Computed values

Q: What does rSCAN give for Al<sub>3</sub>PAs<sub>2</sub> [Imm2, No. 44] (-1.5% biaxial strain in the (001) plane)?
A: The calculated direct band gap is 1.898 eV.

Q: What does GGA-PBEsol give for Sc<sub>3</sub>SeP<sub>2</sub> [Immm, No. 71]?
A: The θ<sub>D</sub> from the mean sound velocity is 506.8 K.